Simulation summary

## orthorhombic PtZn<sub>5</sub>Co<sub>3</sub> [Imm2]
DFT-PBEsol results
average distance d<sub>avg</sub> from Co to the 12 nearest atoms: 2.591 angstrom